First-principles data

Q: What does HSE06 give for As2CaPb2 (space group R-3m)?
A: The computed band gap is 0.00 eV.

Task: estimate the r2SCAN result for ordered Nb3W0.5Mo0.5 (space group Amm2).
Answer: resistivity times mean free path along worst axis 7.25 ×10⁻¹⁶ Ω m²

Task: estimate the r2SCAN+rVV10 result for C6H3Cl3O (space group P21/c).
Answer: mean Bader basin volume (C) 9.3 Å³, mean Bader basin volume (H) 4.8 Å³, mean Bader basin volume (O) 15.5 Å³ and mean Bader basin volume (Cl) 28.8 Å³

Q: What does HSE06 give for a (101)-oriented HgSe3Zn2 surface (space group Cc) (Se-terminated, with HgZn2Se beneath, from the bulk band edges)?
A: The surface electron affinity is 4.56 eV.